Crystal; Symmetry; Method; Remark; Result
ZnAuCuNi; Pmmm; DFT (r2SCAN); -; "stiffness coefficient c44 94.3 GPa; stiffness coefficient c55 78.3 GPa; stiffness coefficient c66 85.7 GPa"
Hf3SnO8; P2; DFT (r2SCAN); -; "stiffness coefficient c44 62.9 GPa; stiffness coefficient c55 109 GPa; stiffness coefficient c66 110 GPa; stiffness coefficient c15 -2.4 GPa; stiffness coefficient c25 -13.6 GPa; stiffness coefficient c35 -3.7 GPa"
Ag2CO3; P2_1/m; DFT (r2SCAN); -; stiffness coefficient c46 9.0 GPa
NbB2; I4_1/amd; DFT (r2SCAN); -; "stiffness coefficient c11 530 GPa; stiffness coefficient c12 191 GPa; stiffness coefficient c13 159 GPa; stiffness coefficient c33 631 GPa; stiffness coefficient c44 216 GPa; stiffness coefficient c66 241 GPa"
CoLa2Ba; R-3m; DFT (r2SCAN); elastically unstable; "stiffness coefficient c11 34.0 GPa; stiffness coefficient c12 20.1 GPa; stiffness coefficient c13 9.6 GPa; stiffness coefficient c33 31.0 GPa; stiffness coefficient c44 2.1 GPa; stiffness coefficient c14 4.5 GPa"
NiSi; C2/m; DFT (r2SCAN); -; stiffness coefficient c46 14.5 GPa
Sn4TeS3; Pm; r2SCAN+rVV10; -; "stiffness coefficient c44 20.1 GPa; stiffness coefficient c55 20.8 GPa; stiffness coefficient c66 37.7 GPa; stiffness coefficient c15 -1.0 GPa; stiffness coefficient c25 -0.2 GPa; stiffness coefficient c35 -0.1 GPa"
C12H8O2; P21/c; r2SCAN+rVV10; -; "stiffness coefficient c11 20.3 GPa; stiffness coefficient c12 6.7 GPa; stiffness coefficient c13 11.1 GPa; stiffness coefficient c22 28.8 GPa; stiffness coefficient c23 14.0 GPa; stiffness coefficient c33 33.8 GPa"
C14H11N5; P-1; r2SCAN+rVV10; -; "stiffness coefficient c45 -2.1 GPa; stiffness coefficient c46 -3.4 GPa; stiffness coefficient c56 3.2 GPa"
La10Si8O3; P6/mmm; DFT (r2SCAN); -; "stiffness coefficient c11 134 GPa; stiffness coefficient c12 49.2 GPa; stiffness coefficient c13 52.4 GPa; stiffness coefficient c33 194 GPa; stiffness coefficient c44 55.3 GPa"
Pb8Ti8O23; Pm; r2SCAN+U; -; "stiffness coefficient c44 76.1 GPa; stiffness coefficient c55 33.1 GPa; stiffness coefficient c66 71.3 GPa; stiffness coefficient c15 -53.5 GPa; stiffness coefficient c25 -16.9 GPa; stiffness coefficient c35 -46.8 GPa"
Sc2Nb4Al3C3; C2/c; DFT (r2SCAN); -; "stiffness coefficient c44 85.8 GPa; stiffness coefficient c55 84.5 GPa; stiffness coefficient c66 112 GPa; stiffness coefficient c15 3.9 GPa; stiffness coefficient c25 3.0 GPa; stiffness coefficient c35 0.1 GPa"
In2Mg2Te5; P-3m1; r2SCAN+rVV10; -; "stiffness coefficient c11 61.0 GPa; stiffness coefficient c12 26.0 GPa; stiffness coefficient c13 13.7 GPa; stiffness coefficient c33 47.4 GPa; stiffness coefficient c44 11.0 GPa; stiffness coefficient c14 2.7 GPa"
C17H22N2O2; P1; r2SCAN+rVV10; -; "stiffness coefficient c11 31.9 GPa; stiffness coefficient c12 12.2 GPa; stiffness coefficient c13 9.5 GPa; stiffness coefficient c22 24.6 GPa; stiffness coefficient c23 11.9 GPa; stiffness coefficient c33 21.1 GPa"
AlAg2SbSe4; P1; r2SCAN+rVV10; -; "stiffness coefficient c44 19.9 GPa; stiffness coefficient c55 17.2 GPa; stiffness coefficient c66 15.2 GPa; stiffness coefficient c14 -7.5 GPa; stiffness coefficient c15 2.4 GPa; stiffness coefficient c16 -3.4 GPa"
FeH10C8O12; P-1; r2SCAN+U+rVV10; -; "stiffness coefficient c45 -4.8 GPa; stiffness coefficient c46 -1.4 GPa; stiffness coefficient c56 5.2 GPa"
FeSi; C2/m; DFT (r2SCAN); -; "stiffness coefficient c11 433 GPa; stiffness coefficient c12 114 GPa; stiffness coefficient c13 121 GPa; stiffness coefficient c22 211 GPa; stiffness coefficient c23 145 GPa; stiffness coefficient c33 309 GPa"
Pd2ZrSc3; P4/mmm; DFT (r2SCAN); -; "stiffness coefficient c11 153 GPa; stiffness coefficient c12 72.7 GPa; stiffness coefficient c13 75.4 GPa; stiffness coefficient c33 113 GPa; stiffness coefficient c44 45.9 GPa; stiffness coefficient c66 35.6 GPa"
SrGa2P4O14; P-1; DFT (r2SCAN); -; "stiffness coefficient c44 58.6 GPa; stiffness coefficient c55 58.6 GPa; stiffness coefficient c66 37.2 GPa; stiffness coefficient c14 3.8 GPa; stiffness coefficient c15 -15.0 GPa; stiffness coefficient c16 19.2 GPa"
Au6Ag; R-3; DFT (r2SCAN); elastically unstable; "stiffness coefficient c11 191 GPa; stiffness coefficient c12 121 GPa; stiffness coefficient c13 100 GPa; stiffness coefficient c33 230 GPa; stiffness coefficient c44 13.4 GPa; stiffness coefficient c14 14.7 GPa"
Co2Fe3TiP6O24; R3; r2SCAN+U; -; stiffness coefficient c15 -2.7 GPa
HfBaGeO5; C2/c; DFT (r2SCAN); elastically unstable; stiffness coefficient c46 28.3 GPa
Sn3InCa3; C2/m; DFT (r2SCAN); elastically unstable; stiffness coefficient c46 -17.3 GPa
Ca3AgAu6Ge4; Imm2; DFT (r2SCAN); -; "stiffness coefficient c11 140 GPa; stiffness coefficient c12 57.8 GPa; stiffness coefficient c13 79.5 GPa; stiffness coefficient c22 115 GPa; stiffness coefficient c23 75.9 GPa; stiffness coefficient c33 115 GPa"
MnZr4N2; Cmcm; DFT (r2SCAN); -; "stiffness coefficient c44 104 GPa; stiffness coefficient c55 117 GPa; stiffness coefficient c66 117 GPa"
Sr3Ca3As4P2; P-62m; r2SCAN+rVV10 and r2SCAN; -; "stiffness coefficient c11 87.9 GPa; stiffness coefficient c12 33.7 GPa; stiffness coefficient c13 27.5 GPa; stiffness coefficient c33 96.1 GPa; stiffness coefficient c44 31.5 GPa"
C16H28N6O18P4Zn2; P-1; r2SCAN+rVV10; -; "stiffness coefficient c44 18.3 GPa; stiffness coefficient c55 7.7 GPa; stiffness coefficient c66 15.9 GPa; stiffness coefficient c14 0.3 GPa; stiffness coefficient c15 0.9 GPa; stiffness coefficient c16 -5.7 GPa"
Ru6V5As; Immm; DFT (r2SCAN); -; "stiffness coefficient c44 123 GPa; stiffness coefficient c55 137 GPa; stiffness coefficient c66 131 GPa"
Nb2SnBaO8; C2/m; DFT (r2SCAN); -; "stiffness coefficient c11 51.8 GPa; stiffness coefficient c12 33.6 GPa; stiffness coefficient c13 22.0 GPa; stiffness coefficient c22 140 GPa; stiffness coefficient c23 49.6 GPa; stiffness coefficient c33 91.3 GPa"
ZnBaTe2O7; Ama2; DFT (r2SCAN); -; "stiffness coefficient c44 28.0 GPa; stiffness coefficient c55 37.9 GPa; stiffness coefficient c66 30.7 GPa"
CuY6S5; C2/m; DFT (r2SCAN); -; "stiffness coefficient c44 69.2 GPa; stiffness coefficient c55 67.8 GPa; stiffness coefficient c66 53.1 GPa; stiffness coefficient c15 -22.0 GPa; stiffness coefficient c25 22.0 GPa; stiffness coefficient c35 -1.1 GPa"
CaZrCo4P4; P4/mmm; DFT (r2SCAN); -; "stiffness coefficient c11 307 GPa; stiffness coefficient c12 63.9 GPa; stiffness coefficient c13 94.9 GPa; stiffness coefficient c33 222 GPa; stiffness coefficient c44 113 GPa; stiffness coefficient c66 98.0 GPa"